First-principles data

crystal	symmetry	functional	result
RhPTe	P2_13	r²SCAN	elastic constant C44 78.43 GPa; νH 0.227; polycrystalline longitudinal sound velocity 5.860 km s⁻¹; speed of sound (shear waves, polycrystal) 3.485 km s⁻¹; θD from the mean sound velocity 433.8 K
MoScO2	P2/c	r2SCAN+rVV10	ΔEf -2.41 eV per atom